DFT results

Formula; Symmetry; Method; Result
Y8Ni2Pd; No. 12; r2SCAN meta-GGA; "quadrupole coupling size (Pd) 32.9 MHz; highest NQR line (Pd) 9.06 MHz"
Sr2Ag3GaGe4; No. 115; r2SCAN meta-GGA; "quadrupole coupling size (Ga) 15.1 MHz; highest NQR line (Ga) 7.55 MHz"
CaGa2Ge2; No. 164; r2SCAN meta-GGA; "quadrupole coupling size (Ga) 13.2 MHz; highest NQR line (Ga) 6.59 MHz; field gradient Vzz (Ge) -1.77 ×10²¹ V/m²; field gradient's asymmetry (Ge) 0.00; quadrupole coupling size (Ge) 8.40 MHz; highest NQR line (Ge) 1.40 MHz"
Ba14SrPd; Amm2; r2SCAN meta-GGA; "quadrupole coupling size (Pd) 45.0 MHz; highest NQR line (Pd) 12.1 MHz"